First-principles data

- Ca4Se3 (space group No. 166): PET-OMAD-S (machine-learned potential) unit cell volume (hexagonal axes, Z = 3) 589.5 Å³
- MnAuO2 (space group No. 12): r2SCANh conventional cell volume 100.2 Å³, number of atoms in the cell 8